We ran r2SCAN+rVV10 with HSE06 band edges on TiC(100)/Hg₃S₂Cl₂(100) (remark: this method failed a lab check: a barrier's change between two metals on one substrate) and found that its electron barrier is 1.05 eV and its hole barrier is 2.02 eV.
We ran r2SCAN+rVV10 with HSE06 band edges on Fm-3m Al(100) on Pnma LaInO3(100) (remark: this method failed a lab check: a barrier's change between two metals on one substrate) and found that its electron barrier is 0.225 eV and its hole barrier is 4.12 eV.
When PrCd(110)/NaF(100) is calculated with r2SCAN+rVV10 with HSE06 band edges (remark: this method failed a lab check: a barrier's change between two metals on one substrate; 4f levels left out), the electron barrier is 1.80 eV and the hole barrier is 7.03 eV.
We ran r2SCAN with HSE06 band edges on Nb₃Rh/Si(110) (remark: this method failed its lab check) and found that its electron barrier is 0.46 eV and its hole barrier is 0.66 eV.
We ran r2SCAN+rVV10 with HSE06 band edges on P-6m2 MoP(10-11) on P42/mnm FeGa3(111), fit 2 (remark: this method failed a lab check: a barrier's change between two metals on one substrate) and found that its electron barrier is 0.185 eV and its hole barrier is 0.736 eV.
We ran r2SCAN with HSE06 band edges on CoSi2 on Si(001), with segregated As (remark: this method failed its lab check) and found that its electron barrier is 0.42 eV and its hole barrier is 0.70 eV.
When YIr₂/c-BN(001) is calculated with r2SCAN with HSE06 band edges (remark: this method failed its lab check), the electron barrier is 4.14 eV and the hole barrier is 1.65 eV.
We ran r2SCAN+rVV10 with HSE06 band edges on corundum-structured In₂O₃(0001) covered by Cu(001) and found that its electron barrier is -0.480 eV.
We ran r2SCAN+rVV10 with HSE06 band edges on P4/mmm CoPt(100) on C2/m Al2O3(100) (remark: this method failed a lab check: a barrier's change between two metals on one substrate) and found that its electron barrier is 2.44 eV and its hole barrier is 4.20 eV.
We ran r2SCAN+rVV10 with HSE06 band edges on NbAs₂(10-1)/Ca₃VN₃(001), fit 2 (remark: this method failed a lab check: a barrier's change between two metals on one substrate) and found that its electron barrier is 0.759 eV and its hole barrier is 1.15 eV.
When Er₃Si₅/GaAs(110) is calculated with r2SCAN with HSE06 band edges (remark: this method failed a lab check: a barrier's change between two contacts on one III–V crystal; this method failed a lab check: a barrier's change between two nitrides or other such compounds on Si or Ge; 4f levels left out), the electron barrier is 0.23 eV and the hole barrier is 1.00 eV.
We ran r2SCAN+rVV10 with HSE06 band edges on PrH₂(110)/La₂Hf₂O₇(110) (remark: this method failed a lab check: a barrier's change between two metals on one substrate; 4f levels left out) and found that its electron barrier is 1.32 eV and its hole barrier is 4.58 eV.